Computed values

According to MACE-MPA-0 (machine-learned potential), TiRu3Nb2 (P-3m1) (remark: without LO-TO splitting) has an ω_max(Γ) of 201 cm⁻¹.
At the r2SCAN meta-GGA level, Sn₂BO₃Cl (P321, #150) shows a calculated minimum direct band gap of 3.34 eV.
At the r2SCAN meta-GGA level, La₂CsH₂S₂ (R-3m, #166) shows a volumetric mass density of 4.50 g cm⁻³, an E_compound − E_competing phases of 51 meV/atom, a cohesive energy of 4.27 eV per atom and a N(EF) of 0.18 per eV per atom.
At the r2SCAN meta-GGA level, NbBiS₂ (R3m, #160) shows a net magnetic moment μ of 0.00 μB per atom.
At the LAK level, SnSi₆C₇ (R3m, #160) (remark: doubtful: it includes the strain energy of another functional's geometry) shows a formation energy per atom of -0.04 eV per atom.
According to WC, Bi substituting for Ge in GeSi3O8 (Immm) (1 in 4) has a maximum site-projected spin moment of 0.223 Bohr magnetons.
According to r2SCAN+U, Ti₇F₂₇ (P1, #1) has a volumetric mass density of 2.31 g cm⁻³ and an E_compound − E_competing phases of 16 meV/atom.
At the DFT-LDA level, HgMgSe₂ (P-4m2, #115) shows a stiffness matrix element C33 of 55.86 GPa, a stiffness matrix element C44 of 17.44 GPa, a Voigt-Reuss-Hill Poisson ratio ν_VRH of 0.394, a longitudinal wave velocity of the polycrystalline aggregate of 3.467 km s⁻¹, an isotropic aggregate VS of 1.453 km s⁻¹ and a θD^el of 163.3 K.